Calculated properties

1. crystal of MoS2 grown at anion share 0.7 and a temperature of 1000 °C, with niobium doping of 10^19.5 per cm³: VASP (PBEsol) log10 of the hole concentration in cm⁻³ 19.04, log10 of the solubility limit in cm⁻³ 20.84, chemical potential excess over saturation -0.817 eV
2. NaMo2O6 (No. 225): r²SCAN volume per atom 12 A^3/atom
3. MnPa2O6 (No. 15): r2SCAN+U maximum local magnetic moment 4.35 Bohr magnetons, lowest energy among non-FM spin configurations, referenced to FM -2 meV per magnetic atom
4. PCl5 (Pbcm): r2SCAN+D4 theoretical density 2.15 g/cm3, decomposition energy ΔEd (compound minus competing phases) 17 meV per atom [measured: PCl5 (tetragonal, P4/n): density = 2.11 g/cm³ (X-ray density, X-ray diffraction)]
5. TlTaSe3 (No. 186): HSEsol volume per atom 27 A^3/atom
6. fluorite CdF2 (Fm-3m), at 9 GPa: WC electron effective mass m* 0.37 m_e [measured: CdF2 (Fm-3m) at ambient pressure: electron mass = 0.4 m_e]
7. OsAu2Be3 (No. 123): r²SCAN K0 181 GPa
8. WIr2Al (No. 123): r²SCAN K0 300 GPa